r2SCAN with HSE06 band edges run on Cs2I4O11 (space group P21/c), Cs vacancy, site 4e at 0.12 0.25 0.06 finished: unpaired electrons (charge +3) = 2, unpaired electrons (charge -1) = 0.00